Calculations on wurtzite MgS (space group P63mc) with PBEsol yield a volume of the conventional unit cell of 90.04 Å³ and a number of formula units Z of 2.

Calculations on Pd3TeSe3 (space group R3m, #160) with rev-vdW-DF2 yield a unit cell volume (hexagonal axes) of 430.1 Å³ and a number of atoms in the cell of 21.

With PBEsol, we obtain for In3PAs2 (space group I-4m2, #119) a volume of the unit cell (12 atoms) of 325.4 Å³ and a volume per atom of 27.11 Å³.

With r2SCAN, we obtain for Ni10Co13B6 (space group Fm-3m, #225) a unit cell volume (Z = 4) of 1116 Å³.

With r2SCAN, we obtain for Pd4YSi2 (space group P42/mnm, #136) a unit cell volume of 227.4 Å³ and a number of atoms in the cell of 14.

With BEEF-vdW, we obtain for Sr4CaCdN2Bi2 (space group P4/mmm, #123) a unit cell volume (10 atoms) of 271.6 Å³ and a volume per atom of 27.16 Å³.

With PET-MAD-S 1.6 (machine-learned potential), we obtain for Sr2Ag2AsBi (space group P3m1) a unit cell volume of 165.2 Å³ and a number of formula units Z of 1.

With r2SCAN, we obtain for PdNbGe (space group P-62m, #189) a unit cell volume of 142.9 Å³ and a number of atoms in the cell of 9.

Calculations on BaLa2Pt (space group R-3m) with HSE06 yield a unit-cell volume (hexagonal axes, Z = 3) of 515.8 Å³.

With r2SCAN, we obtain for RaFAt (space group P4/nmm) a unit-cell volume of 198.8 Å³ and a number of atoms in the cell of 6.

Calculations on GeBi2Te4 (space group I-4m2, #119) with PET-OMAD-S (machine-learned potential) yield a cell volume of 452.2 Å³, a number of formula units Z of 2 and a volume per atom of 32.30 Å³.

With r2SCAN+rVV10, we obtain for Dy2CeTl3S6 (space group C2/m, #12) a volume of the conventional unit cell of 634.8 Å³ and a number of formula units Z of 2.

With HSE06, we obtain for InCdAgS3 (space group Cm, #8) a unit cell volume (Z = 2) of 301.0 Å³ and a volume per atom of 25.08 Å³.

With PBEsol, we obtain for VMnO3 (space group R3c, #161) a unit-cell volume (hexagonal axes, Z = 6) of 302.5 Å³.

With r2SCAN, we obtain for WHf2C3 (space group R-3m, #166) a unit cell volume (hexagonal axes) of 418.7 Å³, a number of formula units Z of 6 and a volume per atom of 11.63 Å³.

With r2SCAN, we obtain for ZnCd2Se2S (space group Imm2, #44) a volume of the unit cell of 304.7 Å³ and a number of atoms in the cell of 12.

With vdW-DF-cx, we obtain for B2 CoAl (space group Pm-3m) a volume of the conventional unit cell of 22.64 Å³, a number of formula units Z of 1 and a volume per atom of 11.32 Å³.

With PBE, we obtain for CuTa (space group P4/mmm, #123) a volume of the unit cell of 30.37 Å³, a number of atoms in the cell of 2 and a volume per atom of 15.19 Å³.

With SevenNet-l3i5 (machine-learned potential), we obtain for AlBiO3 (space group R3, #146) a volume of the conventional unit cell (hexagonal axes, 30 atoms) of 376.4 Å³ and a volume per atom of 12.55 Å³.

With PET-MAD-S 1.6 (machine-learned potential), we obtain for Hf2SrCa2O7 (space group I4/mmm, #139) a volume of the unit cell of 336.9 Å³ and a number of formula units Z of 2.

Calculations on Ca4LaO10B3 (space group Cm, #8) with PBEsol yield a unit cell volume of 458.3 Å³, a number of formula units Z of 2 and a volume per atom of 12.73 Å³.

With r2SCAN+rVV10, we obtain for MoMgB4 (space group P6/mmm, #191) a unit cell volume (Z = 1) of 54.12 Å³ and a volume per atom of 9.020 Å³.

With PET-OMat-S (machine-learned potential), we obtain for Au2Ta (space group P21/m, #11) a unit-cell volume (Z = 2) of 106.2 Å³.

With PBE+rVV10L, we obtain for TiSnPb2O6 (space group P4/mmm, #123) a unit cell volume (10 atoms) of 130.7 Å³.